According to HISS, the (100) surface of ZnIn2GeN4 (I-42m) (11.9 Å film) (remark: doubtful: it includes the strain energy of another functional's geometry) has a surface energy per unit area of 2.8 J/m^2.
At the DFT-r2SCAN level, GaBiBa2O6 (Fm-3m, no. 225) shows a DOS(E_F) (with SOC) of 0.03 per eV per atom.